Simulation summary

formula & symmetry & expt. & functional & result \\
\hline
AgAsTeO6 & P-31c & - & r²SCAN & shear modulus 32.9 GPa; Young's modulus 88.1 GPa; Poisson ratio 0.34; density 5.82 g/cm³; hydrostatic bulk modulus 69.6 GPa; universal anisotropy index 4.9 \\
Nd3TaO7 & Cmcm & - & r²SCAN & shear modulus 82.3 GPa; Young's modulus 207 GPa; Poisson ratio 0.26; density 7.63 g/cm³; hydrostatic bulk modulus 136 GPa; universal anisotropy index 0.31 \\
scandium vanadium silicide (ScV4Si3) & Amm2 & - & r²SCAN & shear modulus 99.3 GPa; Young's modulus 239 GPa; Poisson ratio 0.20; density 4.83 g/cm³; hydrostatic bulk modulus 133 GPa; universal anisotropy index 0.44 \\
potassium cobalt oxide (KCoO2) & P4/nmm & density 3.65 g/cm³ (tetragonal, powder, directly measured, not X-ray density) & r2SCAN+U & shear modulus 20.2 GPa; Young's modulus 55.5 GPa; Poisson ratio 0.38; density 3.78 g/cm³; hydrostatic bulk modulus 71.9 GPa; universal anisotropy index 22 \\
Zr3GeO & Cmcm & - & r²SCAN & shear modulus 83 GPa; Young's modulus 212 GPa \\
calcium lanthanum sulfide (CaLa2S4) & I-42d & CaLa2S4 (I-43d): Poisson's ratio 0.25, density 4.524 g/cm³; CaLa2S4 (cubic Th3P4 type, I-43d): Young's modulus 96 GPa (ceramic) & r²SCAN & shear modulus 35.5 GPa; Young's modulus 90.4 GPa; Poisson ratio 0.28; density 4.49 g/cm³; hydrostatic bulk modulus 67.0 GPa; universal anisotropy index 0.26 \\
C10H8Cl2Fe & C2/c & - & r2SCAN+rVV10 & shear modulus 8.1 GPa; Young's modulus 20.3 GPa; Poisson ratio 0.26; density 1.94 g/cm³; hydrostatic bulk modulus 14.0 GPa; universal anisotropy index 1.2 \\
Sc2MgGaC & P4/mmm & - & r²SCAN & shear modulus 70.1 GPa; Young's modulus 169 GPa; Poisson ratio 0.20; density 3.75 g/cm³; hydrostatic bulk modulus 94.6 GPa; universal anisotropy index 0.08 \\